We ran DFT (r2SCAN) on D03 Fe3Ga [Fm-3m] and found that its M_tot per f.u. is 7.22 μ_B.
We ran DFT (r2SCAN) on Ga6Ge2SiS3 [Pna21] and found that its M_tot is 0.00 μB per formula unit.
When Bi2Se3 [P63cm] is calculated with r²SCAN+rVV10, the magnetic moment is 0.00 μB per formula unit.
We ran HSE06+D3 on RbSb4F13 [I4/m] and found that its magnetic moment per formula unit is 0.00 μB.
When ScMnPt4 [F-43m] is calculated with DFT-PBEsol (remark: another spin order may be lower), the total spin moment is 4.58 μB/formula unit.
We ran hybrid DFT (HSE06) on NpBr3 [P63/m] (remark: other calculations of this phase find no net moment) and found that its magnetic moment is 4.0 μB/formula unit.
We ran DFT (r2SCAN) on AgYSr2Se4 [C2/m] and found that its magnetic moment per formula unit is 0.00 μB.
When SnMgTl2Te4 [C2/c] is calculated with r²SCAN+rVV10, the M_tot is 0.00 μB per formula unit.
When NaRbB2Cl8 [R-3m] is calculated with r²SCAN+rVV10, the magnetic moment per formula unit is 0.00 μB.
We ran hybrid DFT (HSE06) on NiZnGe2O6 [R3] and found that its net magnetic moment is 0.00 μB/formula unit.
We ran r²SCAN+U on GaSc2Fe3O9 [P-3c1] and found that its magnetic moment is 0.00 μB/formula unit.
When TaMoSe4 [Pm] is calculated with r²SCAN+rVV10, the magnetic moment per formula unit is 0.00 μB.
We ran r²SCAN+rVV10 on Ir2Si3S3 [R-3] and found that its total magnetic moment per formula unit is 0.00 μB.
We ran DFT (r2SCAN) on CeRb2O3 [C2/m] and found that its total spin moment is 0.00 μB/formula unit.
We ran r²SCAN+rVV10 on Cs2CaBr4 [I4/mmm] and found that its total magnetic moment is 0.00 μB/formula unit.
When PdCo [Cmcm] is calculated with DFT (r2SCAN), the magnetic moment per formula unit is 2.39 μB.